First-principles data

Formula	Space group	Theory	Result
monoclinic LiNbI₂Cl₆	P2/m	r²SCAN+rVV10	static dielectric constant 13.3
cubic NbWMo₂	Fm3̄m	r2SCAN	elastic Debye temperature 409.8 K
tetragonal AuTa	P4/mmm	PET-OMAD-S (machine-learned potential)	bulk modulus 203 GPa
rhombohedral LiBeF₃	R3̄	r²SCAN+rVV10	volume 14.2 Å³ per atom